First-principles data

We ran rVV10 on TlPbI3 [Pm-3m] and found that its cell volume (Z = 1) is 248.6 Å³.
We ran PBEsol on Ti₂RuCoSb₂ [R3m, rhombohedral] and found that its cell volume (hexagonal axes, Z = 3) is 317.3 Å³.